Computed values

r2SCAN+SOC run on TiNb7(100) in I4/mmm, d_slab = 4.6 Å finished: workfunction = 4.4 eV